Task: estimate the DFT (PBE) result for intermetallic Cr2Au3TlPb10 [C2, monoclinic].
Answer: unit cell volume (Z = 2) 880.0 Å³ and volume per atom 27.50 Å³